First-principles data

crystal; space group; theory; remark; result
Li6PO5Cl; F-43m; rSCAN; -; "cell volume V 548.9 Å³; number of atoms in the cell 52"
Al4ZrSiO10; Amm2; rigid-ion Morse (force field); -; unit cell volume (32 atoms) 327.7 Å³
SnSiS2Se2; C2; DFT (r2SCAN); -; "volume of the conventional unit cell 330.0 Å³; number of formula units Z 2"
In3Al2P3As2; Cm; PET-MAD-S 1.6 (machine-learned potential); -; cell volume (20 atoms) 489.9 Å³
La5PAs4; Immm; r2SCAN+D3(BJ)-ATM; -; "cell volume 581.9 Å³; number of atoms in the cell 20"
Zn2NiH4 (zinc nickel hydride); Cmmm; DFT (r2SCAN); -; cell volume V (28 atoms) 223.7 Å³
Pd2CuIn intermetallic; P4/mmm; DFT (r2SCAN); -; "volume of the unit cell (Z = 1) 60.98 Å³; volume per atom 15.24 Å³"
ZrSi3CGe3; Amm2; mBEEF; doubtful: the cell isn't fully relaxed; unit cell volume (Z = 2) 259.3 Å³
YScS3 (yttrium scandium sulfide); C2/m; HSE06+D3(BJ); -; "cell volume V 441.1 Å³; number of formula units Z 4"
rock-salt PbSe; Fm-3m; DFT (PBEsol); -; volume of the unit cell (Z = 4) 226.3 Å³
InGaN2 (indium gallium nitride); P-4m2; DFT (PBEsol); -; "unit cell volume 54.16 Å³; number of atoms in the cell 4; volume per atom 13.54 Å³"
Cd6TeS3Se2; Cm; MACE-MPA-0 (machine-learned potential); -; "cell volume V 699.7 Å³; number of atoms in the cell 24"
Mg2VO3; P-3m1; r2SCAN+U; -; "unit cell volume 57.24 Å³; number of atoms in the cell 6"
V3Zn intermetallic; Cmmm; DFT (PBEsol); -; "cell volume V 104.3 Å³; number of formula units Z 2; volume per atom 13.04 Å³"
LaBaAlTiO6; F-43m; DFT (PBE); -; "volume of the conventional unit cell 481.8 Å³; number of atoms in the cell 40"
Ca5Pt2 intermetallic; C2/c; DFT (r2SCAN); -; "conventional cell volume 813.1 Å³; number of formula units Z 4; volume per atom 29.04 Å³"
Ca3Y2Sc3Al4; P4/mmm; DFT (r2SCAN); -; "volume of the unit cell 315.8 Å³; number of formula units Z 1"
CsKBi2O4; C2; r2SCAN+D3(BJ); -; "cell volume V 343.5 Å³; number of atoms in the cell 16"
Al5N2As2Sb; R3m; DFT (r2SCAN); -; volume of the unit cell (hexagonal axes, Z = 3) 550.8 Å³
MgCd7Ga; Fmm2; DFT (r2SCAN); -; "cell volume V 760.4 Å³; number of formula units Z 4"
PNb2VO10; Pm; SevenNet-0 (machine-learned potential); -; "unit cell volume 198.8 Å³; number of atoms in the cell 14"
AuGaSe2 (gold gallium selenide); I-42m; DFT (PBEsol); -; cell volume (Z = 4) 412.8 Å³
CuCoB2O5; P-1; r2SCAN+U; -; "unit cell volume 175.5 Å³; number of atoms in the cell 18"
CaMo6S8 (calcium molybdenum sulfide); R-3; DFT (r2SCAN); -; "conventional cell volume (hexagonal axes) 841.5 Å³; number of atoms in the cell 45"
Sn; P6/mmm; DFT (r2SCAN); -; "unit cell volume 27.51 Å³; number of atoms in the cell 1"
PbSnTe2 (lead tin telluride); R-3m; r2SCAN+SOC; -; "cell volume V (hexagonal axes, Z = 3) 401.7 Å³; volume per atom 33.48 Å³"
Au8Ag; I4/mmm; PET-OMat-S (machine-learned potential); -; volume of the unit cell (Z = 2) 324.6 Å³
InGa5AlSb7 (indium gallium aluminum antimonide); R3m; HSE12s; -; "unit cell volume (hexagonal axes) 1251 Å³; number of formula units Z 3"
Ga3Al3N4P2; P3m1; DFT (PBEsol); -; "volume of the conventional unit cell (12 atoms) 162.3 Å³; volume per atom 13.52 Å³"
RuO2 (ruthenium oxide); P42/mnm; DFT (PBEsol); -; "conventional cell volume 61.99 Å³; number of atoms in the cell 6"
TiW; Cmme; DFT (r2SCAN); -; "unit cell volume (Z = 4) 131.4 Å³; volume per atom 16.43 Å³"
BaSnGeSbAs; P42; hybrid DFT (HSE06); -; volume of the conventional unit cell (Z = 4) 635.0 Å³